First-principles data

When In2Ga2S3Se (space group Cm) (+3% biaxial strain in the (100) plane) is calculated with r²SCAN+D3(BJ), the maximum first-shell bond length around gallium is 2.620 Å and the out-of-plane strain ε⊥ for the (100) orientation is -2.000 %.